Simulation summary

crystal & space group & functional & result \\
\hline
Ta6W5Ge & Immm & DFT (r2SCAN) & unit cell volume 402.7 Å³; number of atoms in the cell 24; volume per atom 16.78 Å³ \\
TiFe2Sn & P4/mmm & MACE-MPA-0 (machine-learned potential) & unit cell volume (4 atoms) 56.56 Å³; volume per atom 14.14 Å³ \\
Sc2N & P-3m1 & rMS-RPBEl & unit cell volume (3 atoms) 49.86 Å³ \\
SrCaCuF6 & P-31c & DFT (r2SCAN) & unit cell volume (18 atoms) 278.1 Å³ \\